Simulation summary

ordered AlAs0.5Sb0.5 [P-4m2] ((001) in-plane biaxial strain of -1%) was studied in PBEsol, where its K_0 equals 64 GPa.
Within r2SCAN, Zr2FeCo2NiSi4 [P-4m2] is found to have a maximum magnetic moment on an individual atom of 1.64 Bohr magnetons, a μ_0M of 0.00 T, a magnitude of the spin polarisation of the Fermi-level density of states of 0.0 % and an energy gain of the FM state over the most stable alternative spin configuration of -25 meV per magnetic atom.
hexagonal lithium phosphide [P63/mmc] (biaxially strained by +2% in the (11-20) plane, cell otherwise fixed) was studied in PBEsol, where its average electron effective mass equals 0.30 m_e.
Within r2SCAN, the Ti-V-Mn compound TiVMn [Cmcm] is found to have a formation energy of -0.12 eV per atom.
α-LiAlO2 [R-3m] was studied in PBE, where its calculated lowest direct bandgap equals 6.567 eV.
MnRuO4 [I41md] was studied in r2SCAN, where its density equals 6.15 g/cm^3, its energy above the lowest-energy combination of other phases equals 3 meV per atom and its energy of cohesion equals 5.08 eV per atom.
Silicon at the arsenic position (Si(As)) in Ga2AlP2As [P3m1] (1 out of 4) was studied in PBEsol+D3 (remark: doubtful), where its net spin magnetic moment per cell equals 0.000 Bohr magnetons and its largest on-site spin moment equals 0.000 Bohr magnetons.
Within r2SCAN, RbSi2As2 [C2/m] is found to have a rigidity modulus of 27 GPa and a Young modulus of 66 GPa.
NaCa4Ta3S12 (sodium calcium tantalum sulfide) [P21/c] was studied in r2SCAN, where its formation energy equals -1.64 eV per atom.
Within r2SCAN+U+rVV10, at 300 K with vibrations, iron(III) hydroxide [Cc] is found to have a mean atomic volume at T = 300 K including lattice vibrations from r2SCAN with a Hubbard U correction of 7.56 Å³ per atom.
Within r2SCAN, AgCuF5 (silver copper fluoride) [P-1] is found to have a maximum magnetic moment on an individual atom of 0.35 Bohr magnetons, a μ_0M of 0.00 T and an energy gain of the FM state over the most stable alternative spin configuration of -28 meV per magnetic atom.
Ti5FeGe2 (titanium iron germanide) [P-4m2] was studied in PBEsol, where its formation energy equals -0.45 eV per atom.